Simulation summary

Compound; Space group; Case; Theory; Result
Zr6SiSb2; P-62m, no. 189; -; r2SCAN meta-GGA; "energy above hull (E_hull) 0.0 meV per atom; cohesive energy (E_coh) 5.69 eV atom⁻¹; Fermi-level density of states 0.31 per eV per atom; unrenormalized Sommerfeld coefficient γ0 6.57 mJ/(mol K²); calculated density 6.95 g cm⁻³; formation energy with SOC -0.815 eV atom⁻¹"
AcNi2; Fd-3m; -; r2SCAN, harmonic; "upper bound over lower bound of the lowest forbidden phonon frequency range (DFT-r2SCAN, 1 if there is none) 1; r2SCAN ZPE 21.5 meV per atom; r2SCAN vibrational entropy at 298 K 127.5 J/(mol K)"
ordered Mn2Ga0.5Al2.5; C2/m, no. 12; -; r2SCAN meta-GGA; "energy above hull (E_hull) 67 meV per atom; cohesive energy (E_coh) 3.58 eV atom⁻¹; Fermi-level density of states 0.42 per eV per atom; unrenormalized Sommerfeld coefficient γ0 4.95 mJ/(mol K²); calculated density 4.66 g cm⁻³"
Mg3PtAl3Si2 (magnesium platinum aluminum silicide); P-62m, no. 189; -; r2SCAN meta-GGA; "energy above hull (E_hull) 0.0 meV per atom; cohesive energy (E_coh) 3.88 eV atom⁻¹; Fermi-level density of states 0.19 per eV per atom; unrenormalized Sommerfeld coefficient γ0 3.96 mJ/(mol K²); calculated density 4.36 g cm⁻³; formation energy with SOC -0.439 eV atom⁻¹"
intermetallic Co2Ni3Ru; P4/mmm, no. 123; -; PBEsol+DMFT; γ 84.12 mJ/(mol K²)
intermetallic MgTiIn2; P4/mmm, no. 123; -; r2SCAN meta-GGA; "50 K vibrational entropy 14.0 J/(mol K); 100 K vibrational entropy 48.0 J/(mol K); 200 K vibrational entropy 103.2 J/(mol K); 298 K vibrational entropy 140.0 J/(mol K); 600 K vibrational entropy 208.0 J/(mol K); 1000 K vibrational entropy 258.4 J/(mol K)"
intermetallic Hf2WZn; P4/mmm, no. 123; -; r2SCAN meta-GGA; "energy above hull (E_hull) 98 meV per atom; cohesive energy (E_coh) 5.64 eV atom⁻¹; Fermi-level density of states 0.73 per eV per atom; unrenormalized Sommerfeld coefficient γ0 6.84 mJ/(mol K²); calculated density 13.76 g cm⁻³; formation energy with SOC -0.094 eV atom⁻¹"
SrNi2Si2 (strontium nickel silicide); I4/mmm, no. 139; -; PBEsol+DMFT; γ 7.615 mJ/(mol K²)
intermetallic YTiIr2Al (100) surface; I-4m2, no. 119; 4.0-Å-thick slab; PBEsol+DMFT; γ 10.335 mJ/(mol K²)
LaFeGe3 (lanthanum iron germanide); I4mm, no. 107; -; PBEsol+DMFT; γ 6.750 mJ/(mol K²)
intermetallic Pd3Zn; P6_3/mmc, no. 194; -; r2SCAN meta-GGA; "energy above hull (E_hull) 43 meV per atom; cohesive energy (E_coh) 3.76 eV atom⁻¹; Fermi-level density of states 1.15 per eV per atom; unrenormalized Sommerfeld coefficient γ0 10.84 mJ/(mol K²); calculated density 10.97 g cm⁻³"
intermetallic YPt4In4; P6_3/mmc, no. 194; -; r2SCAN meta-GGA; "50 K vibrational entropy 59.4 J/(mol K); 100 K vibrational entropy 160.2 J/(mol K); 200 K vibrational entropy 297.0 J/(mol K); 298 K vibrational entropy 382.5 J/(mol K); 600 K vibrational entropy 537.3 J/(mol K); 1000 K vibrational entropy 651.6 J/(mol K)"